Compound	Space group	Case	Theory	Result
Pd9AuAl2	P4/mmm	-	r2SCAN	DOS at the Fermi level (SOC included) 0.75 per eV per atom
Al2Ge2O7	P21/c	electrons	r²SCAN + spin-orbit coupling	absolute Seebeck coefficient S(T = 600 K) at doping level N = 1e+18 cm⁻³ -465 uV/K; absolute Seebeck coefficient S(T = 600 K) at doping level N = 1e+19 cm⁻³ -270 uV/K; absolute Seebeck coefficient S(T = 600 K) at doping level N = 1e+20 cm⁻³ -104 uV/K